NiMgF5 [C2/c] was studied in r2SCAN+U, where its density ρ equals 3.67 g/cm^3 and its energy relative to competing phases equals 43 meV atom⁻¹. Within DFT (r2SCAN), Pt2Sc3Y2 [C2/c] is found to have a spin polarization P of the electric current (P < 0 for minority spin) of 0.0 %, a minimum plasma frequency over all directions of 1.72 eV, a plasma frequency maximized over polarization directions of 2.06 eV, a resistivity–mean free path product of 24.5 10⁻¹⁶ Ω m², a product of bulk resistivity and mean free path along the most favourable axis of 21.7 10⁻¹⁶ Ω m² and a ρλ figure of merit along the least favorable axis of 29.3 10⁻¹⁶ Ω m². PtNiMn2Sb2 [P-4m2] was studied in DFT (r2SCAN), where its net magnetic moment μ equals 1.38 Bohr magnetons per atom. Within DFT (r2SCAN), Ca3Hg2 [P4/mbm] is found to have a transparency bandwidth above the lowest plasmon energy of 0.00 eV, a width of the spectral range with hyperbolic behavior of 0.00 eV, a C* of 1, a L* colour parameter of 89, a CIELAB a* of 1 and a b* value of 1. cubic InP [F-43m] (uniaxial [110] strain of +2.4%) was studied in DFT (PBE), where its strain energy equals 3.784 meV atom⁻¹ and its σ_uniaxial (tensile > 0) equals 1.919 GPa. Cu4Pt3Pd4 [C2/m] was studied in DFT (r2SCAN), where its density ρ equals 13.72 g/cm^3 and its DOS at E_F equals 0.77 per eV per atom. Sc2CoIn [P4/mmm] was studied in DFT (PBEsol), where its E_form equals -0.45 eV/atom. PdGeS [Pca21] was studied in r2SCAN, of the electrons alone, at long wavelengths, where its RI equals 4.690 and its optical birefringence equals 0.310. Within DFT (PBEsol), AlPtLi2 [F-43m] is found to have a resistivity of a square wire of width 8 nm at room temperature, including spin-orbit coupling of 20.7 μΩ·cm. Within DFT (PBEsol), CaF2-type CoSi2 (uniaxial [001] strain of -1%) is found to have a density ρ of 5.113 g/cm^3, an average nearest-neighbour interatomic distance of 2.298 angstrom, a d_min(Si–first shell) of 2.298 angstrom, a distance from silicon to the furthest atom in its first coordination sphere of 2.298 angstrom and a mean lateral strain ε_lat of 0.377 %. In experiments on unstrained CoSi2 (Fm-3m), the density is 4.9 g/cm³ (300 K). rock-salt LaP [Fm-3m] was studied in DFT (PBEsol) (remark: doubtful), where its average DOS within approximately ±0.2 eV of the Fermi level equals 0.114 states/eV per atom. Within r2SCAN+rVV10, NaKRb2S4 [P-6m2] is found to have an atomic volume of 30.5 Å^3/atom. Within hybrid DFT (HSE06), MgN6 [Pnnm] is found to have a computed energy band gap of 4.76 eV. PbBaS2 [Pm] was studied in DD-r2SCANH with spin-orbit coupling, where its energy by which the lowest direct gap exceeds the band gap with the DD-r2SCANH functional equals 0.01 eV. Within PET-OMAD-S (machine-learned potential), Al3AsSb2 [P3m1] (uniaxial [0001] strain of +1.5%) is found to have an atomic volume of 27.2 Å^3/atom. Within DFT (LDA), PtAl3 [P-6m2] is found to have a mean magnitude of the group velocity on the Fermi surface of 7.186 10⁵ m/s. Within DFT (PBE), PtIr [P4/mmm] is found to have an average DOS within approximately ±0.4 eV of the Fermi level of 1.373 states/eV per atom, a Voigt–Reuss–Hill shear modulus of 125.1 GPa, a polycrystalline Young's modulus (Hill) of 329.2 GPa, a largest normal-mode wavenumber at the simulation cell's Brillouin-zone center of 185.5 cm⁻¹, a mixing energy relative to Pt and Ir in the Fm-3m structure of 110.7 meV atom⁻¹ and a Poisson's ratio (Voigt–Reuss–Hill average) of 0.316. Within r2SCAN+rVV10, with polar phonons by Feynman's polaron, Mg2P2Se6 [P-31m] is found to have a large-polaron mass m_pol (electrons) of 0.636 mₑ and a phonon-renormalized hole mass (Fröhlich polaron) of 0.815 mₑ. FeAgRb2Cl6 [I4/mmm] was studied in r2SCAN+U+rVV10, where its net magnetic moment μ equals 0.00 Bohr magnetons per atom. Within DFT (PBEsol), rutile GeO2 [P42/mnm] (+1% biaxial strain in the (001) plane) is found to have an a-axis lattice constant of 4.466 angstrom, a cell parameter along the c axis of 2.866 angstrom, a density ρ of 6.080 g/cm^3, an average nearest-neighbour interatomic distance of 1.881 angstrom, a d_min(O–first shell) of 1.881 angstrom and a distance from oxygen to the furthest atom in its first coordination sphere of 1.939 angstrom. When unstrained GeO2 (rutile, P42/mnm) is measured, a = 4.403, c = 2.865 Å. When unstrained GeO2 (α, tetragonal, P42/mnm) is measured, the density is 6.239 g/cm³ (293 K). Within r2SCAN+U, V7O15 [Cm] is found to have a net magnetic moment μ of 0.00 Bohr magnetons per atom. CaSiC [Cmcm] was studied in r2SCAN+rVV10, where its atomic volume equals 15.3 Å^3/atom. CaScTcH6 [F-43m] was studied in PBEsol, quasi-harmonic to first order, where its average linear thermal expansion coefficient at room temperature (PBEsol) equals 24.8 ppm/°C and its thermodynamic Gruneisen parameter γ_th from PBEsol at room temperature equals 2.37. NbFeSb [F-43m] (at 12 GPa) was studied in hybrid DFT (HSE06), where its computed minimum vertical band gap equals 2.148 eV.